DFT results

When tetragonal Cu3 Sc1 Ti1 (I4mm) is calculated with G0W0 from r2SCAN, the hot-electron lifetime at 2 eV (G0W0) is 3.4 fs, the G0W0 electron inelastic mean free path at 2 eV is 0.8 nm, the G0W0 electron inelastic mean free path at 5 eV is 0.3 nm, the inelastic lifetime τ of 2 eV holes in the G0W0 approximation is 6.5 fs and the hole λ_inel (2 eV, G₀W₀) is 1.8 nm.